DFT results

- Sr2GaTaO6 (I4/m), Li on Sr's site, in the growth that favours it most: r2SCAN with HSE06 band edges formation energy with Fermi level at valence band top (charge +1) 2.11 eV, formation energy with Fermi level at valence band top (charge 0) 2.64 eV, formation energy with Fermi level at valence band top (charge -1) 3.38 eV
- Ba2AgP2 (C2/m): HSE06 calculated band gap 0.44 eV
- Hf2Cd (I4/mmm): r²SCAN states at the Fermi level per eV per atom of its element (Hf 5d) 0.62, states at the Fermi level per eV per atom of its element (Cd 4d) 0.007
- La2S6O21 (P-1): HSE06 calculated least direct gap 7.33 eV, calculated band gap with spin-orbit coupling 7.25 eV
- Ca2Pt4CuSi3 (P-4m2): r²SCAN electrons per atom (filled shells, Pt 5d) 9.1, band centre from the Fermi level (filled shells, Pt 5d) -4.17 eV, electrons per atom (filled shells, Cu 3d) 9.8, band centre from the Fermi level (filled shells, Cu 3d) -2.80 eV, electrons per atom (filled shells, Si 3p) 3.1, band centre from the Fermi level (filled shells, Si 3p) -4.10 eV
- NaCoMnSe3 (P21/m): r²SCAN field gradient Vzz (Na) 0.51 ×10²¹ V/m², field gradient's asymmetry (Na) 0.73, quadrupole coupling size (Na) 1.27 MHz, highest NQR line (Na) 0.689 MHz, field gradient Vzz (Co) 3.79 ×10²¹ V/m², field gradient's asymmetry (Co) 0.64
- amorphous ZrHfGeOx (Zr:Hf:Ge = 41:37:22): r2SCAN+rVV10 (remark: a learned potential made the glass; this method failed its lab check; its conductivities tend to be low) Allen-Feldman thermal conductivity at 300 K 0.846 W/(m K), thermal diffusivity at 300 K 0.344 mm²/s
- ordered Ga0.875Al0.125As (F-43m), V(Al) center, under the most favorable growth conditions for the defect: r2SCAN with HSE06 band edges formation energy with Fermi level at valence band top (charge +1) 2.43 eV, formation energy with Fermi level at valence band top (charge 0) 3.32 eV, formation energy with Fermi level at valence band top (charge -2) 3.94 eV, formation energy with Fermi level at valence band top (charge -3) 4.69 eV
- Pb2RhF8 (P-1): r²SCAN sizes of spin moments (with spin-orbit coupling, Rh) 0.56 μB, net spin moment (with spin-orbit coupling) 0.98 μB per formula unit
- Sr3Zn4Sn4 (Immm): r²SCAN nearest neighbours (Zn–Zn) 2.47 Å, nearest neighbours (Zn–Sn) 2.62 Å, nearest neighbours (Sr–Sn) 3.48 Å, nearest neighbours (Sr–Zn) 3.50 Å
- BaRhSn2Ge (I4mm): r²SCAN permittivity at 633 nm (ε1) 0.07, permittivity at 633 nm (ε2) 15
- CaYCu2Sn2 (P-3m1): HSE06 (remark: without LO-TO splitting) highest zone-center phonon frequency 193 cm⁻¹
- weberite lead antimonate (Ima2): r²SCAN static dielectric constant 24.2
- silicon carbide (P3m1): HSE06 calculated band gap 2.63 eV [lab value: SiC (phase not stated): band gap 3.26 eV]
- amorphous Si50B25Na25 oxide: r2SCAN+rVV10 (remark: a learned potential made the glass; the cells have voids) mean Born charge (B) 2.12 e, mean Born charge (Na) 1.08 e, mean Born charge (O) -1.56 e, mean Born charge (Si) 3.08 e
- (11-20)-oriented CuGaSn surface (R-3m), t_film = 10.7 Å: HISS calculated band gap 0.00 eV